r2SCAN predicts that Ba2 Cu1 O4 Sc1 [P4/mmm, No. 123] has a heat capacity C_v at 50 K of 46.4 J/(mol K), a heat capacity C_v at 100 K of 96.8 J/(mol K), a heat capacity C_v at 200 K of 147.2 J/(mol K), a heat capacity C_v at 298 K of 168.8 J/(mol K), a heat capacity C_v at 600 K of 190.4 J/(mol K) and a heat capacity C_v at 1000 K of 196.0 J/(mol K).